When SiSTe (space group P21/c) is calculated with r²SCAN+D3(BJ), the Si–neighbour distance averaged over the 2 closest atoms is 2.145 angstrom.